Computed values

According to r²SCAN+rVV10, SnMg₄O₅ (space group P4mm, No. 99) has a unit cell volume (Z = 8) of 867.2 Å³.
At the PBEsol level, Zn₂Mg₃S₂SeTe₂ (space group Cm, No. 8) shows a volume of the conventional unit cell of 506.5 Å³ and a number of atoms in the cell of 20.
According to rev-vdW-DF2, silver tetrachloroaurate (space group C2/m, No. 12) has a volume of the conventional unit cell (Z = 2) of 314.0 Å³ and a volume per atom of 26.17 Å³.
At the r2SCAN level, NiCeC₂ (space group Amm2, No. 38) shows a unit-cell volume of 105.4 Å³ and a number of formula units Z of 2.
According to PBE+U, tausonite (strontium titanate) has a unit cell volume of 61.56 Å³ and a number of atoms in the cell of 5.
According to r²SCAN+U, FePdO4 (space group I41md) has a volume of the conventional unit cell of 246.5 Å³, a number of atoms in the cell of 24 and a volume per atom of 10.27 Å³.
According to revTPSS, TaGe (space group F4̄3m, No. 216) has a cell volume (Z = 4) of 194.7 Å³.
At the r2SCAN level, NiCoFe₄ (space group P2/m, No. 10) shows a unit-cell volume of 69.33 Å³, a number of formula units Z of 1 and a volume per atom of 11.56 Å³.
According to SCAN, ZnSr₂N₂ (space group Fmmm, No. 69) has a volume of the unit cell (Z = 4) of 379.2 Å³.
According to PBEsol, MnCo₂Fe₃ (space group P4/mmm, No. 123) has a unit cell volume of 65.99 Å³ and a number of formula units Z of 1.
According to r²SCAN+U, Fe₄BaO₇ (space group Pmmn, No. 59) has a volume of the unit cell (24 atoms) of 320.2 Å³.
According to r²SCAN+rVV10, aluminum metaphosphate (space group P3̄c1, No. 165) has a unit-cell volume of 949.3 Å³ and a number of atoms in the cell of 78.
According to r2SCAN, Cu₂TlO₂ (space group Imma, No. 74) has a unit cell volume of 300.4 Å³, a number of atoms in the cell of 20 and a volume per atom of 15.02 Å³.
According to r²SCAN+rVV10, Li4Sr3La5O12 (space group Pm) has a unit cell volume of 328.1 Å³, a number of formula units Z of 1 and a volume per atom of 13.67 Å³.
At the PBEsol level, MoBiAs (space group Cmc21) shows a conventional cell volume (12 atoms) of 245.6 Å³.
At the PBE level, HfSc₆MgO₁₂ (space group C2, No. 5) shows a unit cell volume (40 atoms) of 567.7 Å³.
According to MACE-MPA-0 (machine-learned potential), orthorhombic CuSrO₂ has a unit-cell volume of 221.7 Å³, a number of formula units Z of 4 and a volume per atom of 13.86 Å³.
At the PBEsol level, W₃B₂ (space group Cmmm, No. 65) shows a volume of the unit cell (10 atoms) of 113.7 Å³.
According to PBE, CuYb₂BaO₅ (space group Pnma, No. 62) has a conventional cell volume (Z = 4) of 494.3 Å³.
According to PET-OMat-S (machine-learned potential), CuBiZrS4 (space group Imma) has a cell volume (Z = 4) of 633.5 Å³.
According to EAM (force field), FeCo₃ (space group R3̄m, No. 166) has a unit cell volume (hexagonal axes) of 134.6 Å³ and a number of formula units Z of 3.
According to r2SCAN, NaSbTe2 (space group C2/c) has a volume of the unit cell (16 atoms) of 534.4 Å³.
According to r2SCAN, CoCeGe₂ (space group Cmcm, No. 63) has a unit cell volume of 296.3 Å³ and a number of formula units Z of 4.
According to HSE06, ordered Sn₀.₅Si₂.₅N₄ (space group Pm, No. 6) has a cell volume (14 atoms) of 157.5 Å³.
According to PET-OMAD-S+D3(BJ) (machine-learned potential), γ-indium sulfide (space group P3̄m1, No. 164) has a unit cell volume (5 atoms) of 105.8 Å³.
According to r2SCAN, TiSi₃O₈ (space group Fmm2, No. 42) has a unit cell volume (Z = 4) of 922.1 Å³ and a volume per atom of 19.21 Å³.
At the r2SCAN level, PbTlHgY (space group P4₂/mmc, No. 131) shows a unit cell volume of 209.1 Å³ and a number of atoms in the cell of 8.
According to PET-OMat-S (machine-learned potential), NiLuC₂ (space group Amm2, No. 38) has a unit cell volume (Z = 2) of 92.18 Å³.
According to r²SCAN+rVV10, IrSn₁₅Te₁₆ (space group Im3̄m, No. 229) has a cell volume (64 atoms) of 1967 Å³ and a volume per atom of 30.73 Å³.
At the optB88-vdW level, Zn₄CdS₂Te₃ (space group R3m, No. 160) shows a volume of the unit cell (hexagonal axes) of 817.8 Å³ and a number of formula units Z of 3.
According to PBE, Al₄Ni₃Pt (space group Pm, No. 6) has a unit cell volume (Z = 1) of 104.3 Å³.
According to r²SCAN+SOC, LuNa₃Cl₆ (space group R3, No. 146) has a cell volume V (hexagonal axes, Z = 3) of 764.6 Å³.